Calculated properties

We ran r2SCAN meta-GGA on Y<sub>5</sub>InAl<sub>2</sub> (I4/mcm, #140) and found that its electron count per formula unit in the interstitial region is 0.03.